Calculations on cubic La3GdO6 (Ia-3) (ion: Cu, by: interstitial, directions: 1) with r²SCAN (on a learned potential's structures, which DFT didn't relax again where its forces were small, with any size correction from that potential's own relaxations) yield a migration barrier for interstitial Cu along the easiest path of 1.351 eV.